NbMoS₄ (space group P6̄m2)
functional: PBE+D3(BJ)
unit cell volume: 107.5 Å³
number of atoms in the cell: 6

MgPtSi (space group F4̄3m)
functional: PET-OMAD-S (machine-learned potential)
unit cell volume (12 atoms): 207.7 Å³

NbZr₃N₄ (space group Pmmm)
functional: SOGGA11
unit cell volume: 91.62 Å³
number of atoms in the cell: 8

Mg₅CBi₂ (space group P3̄m1)
functional: r²SCAN+rVV10
unit cell volume (64 atoms): 1592 Å³

ZrSeS (space group P3m1)
functional: r²SCANh
unit cell volume: 76.17 Å³
number of formula units Z: 1
volume per atom: 25.39 Å³

VMo (space group Pm-3m)
functional: vdW-DF3-opt2
unit cell volume (2 atoms): 28.34 Å³

NiCu₂Sn₂ (space group P6̄m2)
functional: DFT-PBEsol
unit cell volume: 79.99 Å³
number of formula units Z: 1
volume per atom: 16.00 Å³

TaTi₂SiC₄ (space group P3m1)
functional: r²SCAN+rVV10
unit cell volume (Z = 1): 100.6 Å³

IBr₅Cl₄ (space group I4)
functional: rev-vdW-DF2
unit cell volume: 697.0 Å³
number of formula units Z: 2

TlNi2S2 (space group I4/mmm)
functional: DFT-PBE
unit cell volume (Z = 2): 186.9 Å³

YZrCu₂Ge₂ (space group P6̄m2)
functional: optB88-vdW
unit cell volume: 108.1 Å³
number of atoms in the cell: 6
volume per atom: 18.01 Å³

Ba(XeF₂)₅(AsF₆)₂ (space group Fmmm)
functional: DFT-r2SCAN
unit cell volume: 2213 Å³
number of formula units Z: 4

Ga₃AlNAs₃ (space group Pmm2)
functional: PET-OMat-S (machine-learned potential)
unit cell volume: 161.4 Å³
number of formula units Z: 1

In₂SeS (space group R3m)
functional: r²SCAN+rVV10
unit cell volume (hexagonal axes): 334.2 Å³
number of atoms in the cell: 12

Cr3Nb9S16 (space group P-6)
functional: DFT-r2SCAN
unit cell volume (28 atoms): 540.1 Å³

YZrAsS₅ (space group P1̄)
functional: r²SCAN+rVV10
unit cell volume: 652.8 Å³
number of atoms in the cell: 32